Simulation summary

Mg6AuSn (space group #123) by r2SCAN -> theoretical band gap 0.00 eV
1T-SiTe2 (space group P-3m1), +2% uniaxial strain along [11-20], other dimensions held by r²SCAN+D3(BJ) -> theoretical band gap 0.00 eV
SrPtIn(10-10) surface (space group #189), 6.6 Å film by r2SCAN -> theoretical band gap 0.00 eV
B2NP (space group P-4m2), -2% biaxial strain in the (001) plane by HSE06 -> theoretical band gap 1.45 eV
RbIn2PuI6 (space group #146) by r²SCAN+rVV10 -> theoretical band gap 0.75 eV
Ir2VTe6 (space group C2/m) by HSE06 -> theoretical band gap 0.13 eV
CeAgTeS (space group #166) by HSE06 -> theoretical band gap 2.24 eV
Rh4Pb5 (space group #69) by r2SCAN -> theoretical band gap 0.00 eV